DFT results

1. Na₂SrSnS₄ [R3c, #161]: DFT (r2SCAN) B/G 1.80, longitudinal sound velocity 4.06 km/s, S-wave velocity V_S 2.29 km/s, v_m 2.55 km/s, T_D 261 K, κ_L,min 0.57 W/(m·K)
2. CaCu3Ga2Ta2O12 [Pn-3]: DFT (r2SCAN) B/G 1.99, longitudinal sound velocity 7.06 km/s, S-wave velocity V_S 3.88 km/s, v_m 4.32 km/s, T_D 590 K, κ_L,min 1.7 W/(m·K)
3. Sr₁₆Ti₁₂O₃₉ [P1, #1]: r²SCAN+U (remark: metallic, and in good metals electrons carry most of the heat) B/G 1.70, longitudinal sound velocity 7.27 km/s, S-wave velocity V_S 4.18 km/s, v_m 4.64 km/s, T_D 589 K, κ_L,min 1.6 W/(m·K)
4. Y₂ScRu [Pnma, #62]: DFT (r2SCAN) (remark: metallic, and in good metals electrons carry most of the heat) B/G 2.12, longitudinal sound velocity 4.48 km/s, S-wave velocity V_S 2.41 km/s, v_m 2.69 km/s, T_D 274 K, κ_L,min 0.60 W/(m·K)
5. La2Pt6Sn [C2/m]: DFT (r2SCAN) (remark: metallic, and in good metals electrons carry most of the heat) B/G 3.36, longitudinal sound velocity 3.80 km/s, S-wave velocity V_S 1.76 km/s, v_m 1.98 km/s, T_D 217 K, κ_L,min 0.55 W/(m·K)
6. KYb(CO3)2 [C2/c]: DFT (r2SCAN) B/G 2.32, longitudinal sound velocity 4.80 km/s, S-wave velocity V_S 2.51 km/s, v_m 2.81 km/s, T_D 359 K, κ_L,min 1.0 W/(m·K)
7. silver pyrosilicate [P2/c, #13]: DFT (r2SCAN) B/G 4.72, longitudinal sound velocity 4.00 km/s, S-wave velocity V_S 1.63 km/s, v_m 1.84 km/s, T_D 231 K, κ_L,min 0.71 W/(m·K)
8. BaSrNiIr [R3m, #160]: r²SCAN+rVV10 B/G 2.80, longitudinal sound velocity 2.52 km/s, S-wave velocity V_S 1.24 km/s, v_m 1.39 km/s, T_D 131 K, κ_L,min 0.28 W/(m·K)
9. LaAgSn₂Se₄ [P2/m, #10]: r²SCAN+rVV10 B/G 2.53, longitudinal sound velocity 3.77 km/s, S-wave velocity V_S 1.92 km/s, v_m 2.15 km/s, T_D 214 K, κ_L,min 0.47 W/(m·K)
10. CuCo₄FeSe₈ [F4̄3m, #216]: DFT (r2SCAN) B/G 2.06, longitudinal sound velocity 4.90 km/s, S-wave velocity V_S 2.66 km/s, v_m 2.96 km/s, T_D 337 K, κ_L,min 0.83 W/(m·K)
11. Ba₂Pd₃AuGe₄ [P4̄m2, #115]: DFT (r2SCAN) (remark: metallic, and in good metals electrons carry most of the heat) B/G 2.80, longitudinal sound velocity 3.74 km/s, S-wave velocity V_S 1.84 km/s, v_m 2.07 km/s, T_D 221 K, κ_L,min 0.53 W/(m·K)
12. SrCuAlSe₃ [P2₁/m, #11]: DFT (r2SCAN) B/G 1.76, longitudinal sound velocity 4.34 km/s, S-wave velocity V_S 2.47 km/s, v_m 2.74 km/s, T_D 290 K, κ_L,min 0.65 W/(m·K)
13. Ba2RhSn6 [P-3m1]: DFT (r2SCAN) (remark: metallic, and in good metals electrons carry most of the heat) B/G 1.53, longitudinal sound velocity 3.20 km/s, S-wave velocity V_S 1.89 km/s, v_m 2.10 km/s, T_D 204 K, κ_L,min 0.42 W/(m·K)
14. CaNi₂Si [Pmmn, #59]: DFT (r2SCAN) (remark: metallic, and in good metals electrons carry most of the heat) B/G 2.30, longitudinal sound velocity 5.30 km/s, S-wave velocity V_S 2.78 km/s, v_m 3.11 km/s, T_D 362 K, κ_L,min 0.92 W/(m·K)
15. LiSr3RuO6 [R-3c]: DFT (r2SCAN) B/G 1.87, longitudinal sound velocity 5.90 km/s, S-wave velocity V_S 3.30 km/s, v_m 3.67 km/s, T_D 459 K, κ_L,min 1.2 W/(m·K)
16. barium ditelluride [Pnma, #62]: r²SCAN+rVV10 B/G 1.62, longitudinal sound velocity 3.37 km/s, S-wave velocity V_S 1.96 km/s, v_m 2.17 km/s, T_D 195 K, κ_L,min 0.37 W/(m·K)
17. CaLaGa₃OS₆ [P2₁, #4]: DFT (r2SCAN) B/G 1.96, longitudinal sound velocity 5.22 km/s, S-wave velocity V_S 2.87 km/s, v_m 3.20 km/s, T_D 341 K, κ_L,min 0.78 W/(m·K)
18. C₅H₁₀Cl₂CuN₄ [P1̄, #2]: r²SCAN+rVV10 B/G 2.22, longitudinal sound velocity 3.44 km/s, S-wave velocity V_S 1.83 km/s, v_m 2.04 km/s, T_D 276 K, κ_L,min 0.81 W/(m·K)
19. Sc₈P₃NSe₄ [R3̄m, #166]: DFT (r2SCAN) (remark: metallic, and in good metals electrons carry most of the heat) B/G 1.43, longitudinal sound velocity 6.69 km/s, S-wave velocity V_S 4.02 km/s, v_m 4.45 km/s, T_D 500 K, κ_L,min 1.2 W/(m·K)
20. CdBeS₂ [Pna2₁, #33]: DFT (r2SCAN) B/G 2.21, longitudinal sound velocity 5.51 km/s, S-wave velocity V_S 2.93 km/s, v_m 3.27 km/s, T_D 364 K, κ_L,min 0.88 W/(m·K)
21. C₈H₈N₂O₂S₄Zn [P1̄, #2]: r²SCAN+rVV10 B/G 2.37, longitudinal sound velocity 3.19 km/s, S-wave velocity V_S 1.66 km/s, v_m 1.85 km/s, T_D 241 K, κ_L,min 0.69 W/(m·K)
22. V8Al4C3N [P-3m1]: DFT (r2SCAN) (remark: metallic, and in good metals electrons carry most of the heat) B/G 1.36, longitudinal sound velocity 8.62 km/s, S-wave velocity V_S 5.25 km/s, v_m 5.80 km/s, T_D 760 K, κ_L,min 2.1 W/(m·K)
23. SrPt3Si2 [P6/mmm]: DFT (r2SCAN) (remark: metallic, and in good metals electrons carry most of the heat) B/G 3.74, longitudinal sound velocity 4.23 km/s, S-wave velocity V_S 1.88 km/s, v_m 2.12 km/s, T_D 242 K, κ_L,min 0.66 W/(m·K)
24. Ca₄GeSe₅ [I4, #79]: r²SCAN+rVV10 B/G 1.52, longitudinal sound velocity 4.86 km/s, S-wave velocity V_S 2.88 km/s, v_m 3.19 km/s, T_D 323 K, κ_L,min 0.68 W/(m·K)